DFT results

crystal	space group	case	method	remark	result
glassy S48Sb5Te47	-	-	r2SCAN+rVV10	a learned potential made the glass	vibrational contribution to the entropy at 300 K 5.06 k_B per atom; ZPE 27.7 meV/atom
Al3 Cu2 Pd1 Sc2 Zr1	Amm2	-	DFT-r2SCAN	-	energy above hull (E_hull) 20 meV/atom; atomisation energy per atom 4.65 eV/atom; total DOS at the Fermi energy 0.68 per eV per atom; bare linear specific-heat coefficient γ_b 14.31 mJ/(mol K²); theoretical density 5.39 g/cc
Ni4 Sb1 Sn3	C2/m	-	PBEsol+DMFT	-	linear specific heat coefficient γ 10.520 mJ/(mol K²)
C1 Fe2 Si1 Th1	Cmcm	-	DFT-r2SCAN	-	energy above hull (E_hull) 0.0 meV/atom; atomisation energy per atom 5.94 eV/atom; total DOS at the Fermi energy 0.14 per eV per atom; bare linear specific-heat coefficient γ_b 1.65 mJ/(mol K²); theoretical density 8.57 g/cc; formation enthalpy with spin-orbit coupling -0.430 eV/atom
ErCuO3	R-3c	-	PBEsol+DMFT	not the ground state	linear specific heat coefficient γ 4.220 mJ/(mol K²)
Ag5 Ba1 Ca4	P4/mmm	-	DFT-r2SCAN	-	energy above hull (E_hull) 39 meV/atom; atomisation energy per atom 2.73 eV/atom; total DOS at the Fermi energy 0.72 per eV per atom; bare linear specific-heat coefficient γ_b 17.0 mJ/(mol K²); theoretical density 5.22 g/cc
Co4 Ga1 Hf1	F-43m	-	DFT-r2SCAN	-	energy above hull (E_hull) 102 meV/atom; atomisation energy per atom 4.89 eV/atom; total DOS at the Fermi energy 1.44 per eV per atom; bare linear specific-heat coefficient γ_b 20.34 mJ/(mol K²); theoretical density 10.34 g/cc; formation enthalpy with spin-orbit coupling -0.204 eV/atom
MgCdTeSe	R3m	-	r2SCAN+rVV10	-	Cv (T = 50 K) 40.0 J/(mol K); Cv (T = 100 K) 70.0 J/(mol K); Cv (T = 200 K) 90.0 J/(mol K); Cv (T = 298 K) 95.2 J/(mol K); Cv (T = 600 K) 98.4 J/(mol K); Cv (T = 1000 K) 99.2 J/(mol K)
Al3 As1 Te3	Cm	-	r2SCAN+rVV10	-	lattice vibrational entropy at 50 K 37.1 J/(mol K); lattice vibrational entropy at 100 K 92.4 J/(mol K); lattice vibrational entropy at 200 K 178.5 J/(mol K); lattice vibrational entropy at 298 K 240.1 J/(mol K); lattice vibrational entropy at 600 K 356.3 J/(mol K); lattice vibrational entropy at 1000 K 443.8 J/(mol K)
Fe1 Li1 Nb1 Sn1(110) slab	F-43m	6.5 Å film	PBEsol+DMFT	-	linear specific heat coefficient γ 29.284 mJ/(mol K²)
Ag3 Ru1 Sc10	P6_3/mmc	-	DFT-r2SCAN	-	energy above hull (E_hull) 0.0 meV/atom; atomisation energy per atom 4.21 eV/atom; total DOS at the Fermi energy 0.93 per eV per atom; bare linear specific-heat coefficient γ_b 30.7 mJ/(mol K²); theoretical density 4.81 g/cc
B3 O9 Sr3 Y1	R-3	-	DFT-r2SCAN	-	lattice vibrational entropy at 50 K 26 J/(mol K); lattice vibrational entropy at 100 K 94 J/(mol K); lattice vibrational entropy at 200 K 221 J/(mol K); lattice vibrational entropy at 298 K 322 J/(mol K); lattice vibrational entropy at 600 K 539 J/(mol K); lattice vibrational entropy at 1000 K 725 J/(mol K)
Al1 In2	I4/mcm	-	DFT-r2SCAN	-	atomisation energy per atom 2.71 eV/atom; total DOS at the Fermi energy 0.41 per eV per atom; bare linear specific-heat coefficient γ_b 2.91 mJ/(mol K²); theoretical density 6.08 g/cc
Hf6RhSb2	P-62m	-	DFT-r2SCAN	-	energy above hull (E_hull) 0.0 meV/atom; atomisation energy per atom 6.03 eV/atom; total DOS at the Fermi energy 0.51 per eV per atom; bare linear specific-heat coefficient γ_b 10.71 mJ/(mol K²); theoretical density 12.47 g/cc; formation enthalpy with spin-orbit coupling -0.626 eV/atom
Ga3 Pt1	Cmcm	-	DFT-r2SCAN	-	energy above hull (E_hull) 30 meV/atom; atomisation energy per atom 4.00 eV/atom; total DOS at the Fermi energy 0.24 per eV per atom; bare linear specific-heat coefficient γ_b 2.28 mJ/(mol K²); theoretical density 10.07 g/cc; formation enthalpy with spin-orbit coupling -0.435 eV/atom
Al1 Nb2 V3	P6_3/mmc	-	DFT-r2SCAN	-	energy above hull (E_hull) 77 meV/atom; atomisation energy per atom 5.24 eV/atom; total DOS at the Fermi energy 1.01 per eV per atom; bare linear specific-heat coefficient γ_b 14.34 mJ/(mol K²); theoretical density 6.67 g/cc
SrTb2O4	Pnma	-	DFT-r2SCAN	-	Cv (T = 50 K) 30.8 J/(mol K); Cv (T = 100 K) 72.8 J/(mol K); Cv (T = 200 K) 125.3 J/(mol K); Cv (T = 298 K) 147.7 J/(mol K); Cv (T = 600 K) 166.6 J/(mol K); Cv (T = 1000 K) 171.5 J/(mol K)
Co1 Cu1 Pt8	Cmmm	-	PBEsol+DMFT	-	linear specific heat coefficient γ 197.7 mJ/(mol K²)
B4 Co4 Mg1	P4_2/nmc	-	DFT-r2SCAN	-	energy above hull (E_hull) 48 meV/atom; atomisation energy per atom 5.26 eV/atom; total DOS at the Fermi energy 0.35 per eV per atom; bare linear specific-heat coefficient γ_b 7.47 mJ/(mol K²); theoretical density 6.23 g/cc
B2 Ce1 Ru1	Pnma	-	DFT-r2SCAN	-	energy above hull (E_hull) 0.0 meV/atom; atomisation energy per atom 6.28 eV/atom; total DOS at the Fermi energy 0.21 per eV per atom; bare linear specific-heat coefficient γ_b 2.00 mJ/(mol K²); theoretical density 8.52 g/cc
Ni7 Ru1	Fm-3m	-	PBEsol+DMFT	-	linear specific heat coefficient γ 88.64 mJ/(mol K²)
Al1 La3 S6	Cmc2_1	-	r2SCAN+rVV10	-	lattice vibrational entropy at 50 K 31 J/(mol K); lattice vibrational entropy at 100 K 99 J/(mol K); lattice vibrational entropy at 200 K 220 J/(mol K); lattice vibrational entropy at 298 K 307 J/(mol K); lattice vibrational entropy at 600 K 472 J/(mol K); lattice vibrational entropy at 1000 K 598 J/(mol K)
S6 Ta1 V2	R-3	-	PBEsol+DMFT	-	linear specific heat coefficient γ 39.537 mJ/(mol K²)
Mg1 O5 Zr2	Cmcm	-	a learned potential, quasi-harmonic to first order, at constant pressure, without any electrons' part, on a structure that the potential relaxed and DFT didn't	-	molar heat capacity C_p at 300 K using a machine-learning force field 152.0 J/(mol K)
Os3 Pd4	C2/m	-	PBEsol+DMFT	-	linear specific heat coefficient γ 16.814 mJ/(mol K²)
Ba1 Ga2 Sr1	P4/mmm	-	DFT-r2SCAN	-	energy above hull (E_hull) 113 meV/atom; atomisation energy per atom 2.76 eV/atom; total DOS at the Fermi energy 0.54 per eV per atom; bare linear specific-heat coefficient γ_b 5.08 mJ/(mol K²); theoretical density 4.79 g/cc
Ir2 La1 Zn1 Zr1	I-4m2	-	DFT-r2SCAN	-	energy above hull (E_hull) 56 meV/atom; atomisation energy per atom 5.82 eV/atom; total DOS at the Fermi energy 0.49 per eV per atom; bare linear specific-heat coefficient γ_b 5.80 mJ/(mol K²); theoretical density 11.01 g/cc; formation enthalpy with spin-orbit coupling -0.736 eV/atom
Sc1 Se1	P-6m2	-	DFT-PBEsol	-	standard entropy at 298.15 K 64.30 J/(mol K)
Ni2 Si1 Zn3	Fd-3m	-	DFT-r2SCAN	-	heat capacity at constant pressure (T = 300 K) 143.4 J/(mol K); mass-specific heat capacity at 300 K 0.419 J/(g K); electronic contribution to the heat capacity 1.2 J/(mol K)
UMoO5	Pcca	-	r2SCAN+U	-	Cv (T = 50 K) 22.4 J/(mol K); Cv (T = 100 K) 62.3 J/(mol K); Cv (T = 200 K) 112.7 J/(mol K); Cv (T = 298 K) 136.5 J/(mol K); Cv (T = 600 K) 161.7 J/(mol K); Cv (T = 1000 K) 169.4 J/(mol K)
Al1 Co1 Ir4 Pt6	Amm2	-	PBEsol+DMFT	not the ground state	linear specific heat coefficient γ 68.64 mJ/(mol K²)
Ge1 Nb1 Ni1	Pnma	-	DFT-r2SCAN	-	energy above hull (E_hull) 0.0 meV/atom; atomisation energy per atom 5.52 eV/atom; total DOS at the Fermi energy 0.55 per eV per atom; bare linear specific-heat coefficient γ_b 3.87 mJ/(mol K²); theoretical density 8.78 g/cc